First-principles data

- SrNb2V2O11 in Cm: r2SCAN+U unit-cell volume 474.6 Å³, number of formula units Z 2, volume per atom 14.83 Å³
- Cd2Zn3S4Se in R3m: r2SCAN+SOC unit-cell volume (hexagonal axes, 30 atoms) 672.8 Å³, volume per atom 22.43 Å³
- YScAuAg in F-43m: DFT-LDA unit-cell volume 322.8 Å³, number of atoms in the cell 16
- Ga₇PAs₆ in No. 160: GFN1-xTB (tight binding) unit-cell volume (hexagonal axes, 42 atoms) 999.4 Å³
- insoluble anhydrite (calcium sulfate): r2SCAN meta-GGA unit-cell volume 304.8 Å³, number of formula units Z 4, volume per atom 12.70 Å³
- Fe₄P in No. 221: DFT (PBEsol) unit-cell volume 68.07 Å³, number of atoms in the cell 5
- Li6AsBi in P-6m2: DFT-LDA unit-cell volume (8 atoms) 139.7 Å³
- BaGa₄Ge₃ in No. 123: HSE06 hybrid DFT unit-cell volume (Z = 1) 176.3 Å³
- Y₃Rh₆Ga₅ in No. 59: r2SCAN meta-GGA unit-cell volume 476.8 Å³, number of atoms in the cell 28
- aluminum phosphate in No. 14: r2SCAN meta-GGA unit-cell volume 338.2 Å³, number of atoms in the cell 24
- CdBe₄SSe₄ in No. 44: r2SCAN+SOC unit-cell volume 372.1 Å³, number of atoms in the cell 20, volume per atom 18.60 Å³
- CsCeGeSe₄ in No. 4: r2SCAN+rVV10 unit-cell volume (14 atoms) 443.1 Å³